When orthorhombic BiAlO3 (space group No. 26) (temp. 300 K) is calculated with DFT (r2SCAN), the frequency at 50% cumulative lattice thermal conductivity for 100 nm grains is 81 cm⁻¹ and the frequency at 90% cumulative lattice thermal conductivity for 100 nm grains is 426 cm⁻¹.
When MgRh2IrO6 (space group R3) (at 600 K) is calculated with DFT (r2SCAN), the frequency at 50% cumulative lattice thermal conductivity for 100 nm grains is 93 cm⁻¹ and the frequency at 90% cumulative lattice thermal conductivity for 100 nm grains is 182 cm⁻¹.
We ran DFT (r2SCAN) on Ca7CuPt2O12 (space group C2) (at 600 K) and found that its frequency at 50% cumulative lattice thermal conductivity for 100 nm grains is 65 cm⁻¹ and its frequency at 90% cumulative lattice thermal conductivity for 100 nm grains is 239 cm⁻¹.
When monoclinic Tm2OS2 (space group No. 14) (temp. 600 K) is calculated with DFT (r2SCAN), the frequency at 50% cumulative lattice thermal conductivity for 100 nm grains is 52 cm⁻¹ and the frequency at 90% cumulative lattice thermal conductivity for 100 nm grains is 156 cm⁻¹.
We ran DFT (r2SCAN) on Sr2YAlS5 (space group Cmc21) (at 300 K) and found that its frequency at 50% cumulative lattice thermal conductivity for 100 nm grains is 69 cm⁻¹ and its frequency at 90% cumulative lattice thermal conductivity for 100 nm grains is 208 cm⁻¹.
When MoO2 (space group Fm-3m) (at 600 K) is calculated with r2SCAN+U, the frequency at 50% cumulative lattice thermal conductivity for 100 nm grains is 190 cm⁻¹ and the frequency at 90% cumulative lattice thermal conductivity for 100 nm grains is 499 cm⁻¹.
We ran DFT (r2SCAN) on tetragonal NaAlH4 (space group No. 88) (temp. 300 K) and found that its frequency at 50% cumulative lattice thermal conductivity for 100 nm grains is 100 cm⁻¹ and its frequency at 90% cumulative lattice thermal conductivity for 100 nm grains is 432 cm⁻¹.